Crystal & Symmetry & System & Functional & Result \\
\hline
NZP-type RbHf$_{2}$(PO$_{4}$)$_{3}$ & - & - & r2SCAN shifted to the HSE06 gap & n(0) 1.64; high-frequency relative permittivity 2.70; 589 nm refractive index 1.66; birefringence Δn at long wavelengths 0.021; Δn at 589 nm 0.022; Abbe number 60 \\
C54 TiGe2 & Fddd & +1% biaxial strain in the (001) plane & PET-MAD-S 1.6 (machine-learned potential) & strain energy 1.311 meV atom⁻¹; average in-plane stress (σ$_{xx}$ + σ$_{yy}$)/2 (tensile > 0) 1.335 GPa \\